According to r2SCAN with HSE06 band edges, a thulium atom occupying a copper lattice site in wurtz-stannite CZSiS (optimal growth conditions for forming the defect) has a formation energy with Fermi level in mid gap of 3.55 eV.